Simulation summary

* PbMgNaCs (Ama2), +0.75% uniaxial deformation along [001]: DFT-r2SCAN longest Pb–neighbour distance in the first coordination sphere 2.830 Å